## Pd4PtIn (Cmmm)
r²SCAN results
elastic tensor component C11: 218 GPa
elastic tensor component C12: 171 GPa
elastic tensor component C13: 156 GPa
elastic tensor component C22: 215 GPa
elastic tensor component C23: 162 GPa
elastic tensor component C33: 218 GPa

## monoclinic Sr2LiSiO4F (P21/m, no. 11)
r²SCAN results
elastic tensor component C44: 49.4 GPa
elastic tensor component C55: 65.9 GPa
elastic tensor component C66: 34.7 GPa
elastic tensor component C15: -13.9 GPa
elastic tensor component C25: -3.4 GPa
elastic tensor component C35: -34.5 GPa

## hexagonal Sn2Ga3PtY3 (P-62m, no. 189)
r²SCAN results
elastic tensor component C11: 90.8 GPa
elastic tensor component C12: 70.7 GPa
elastic tensor component C13: 49.9 GPa
elastic tensor component C33: 154 GPa
elastic tensor component C44: 52.9 GPa

## orthorhombic Al3Ir2NiTiSc2 (Amm2, no. 38)
r²SCAN results
elastic tensor component C44: 66.0 GPa
elastic tensor component C55: 87.8 GPa
elastic tensor component C66: 96.9 GPa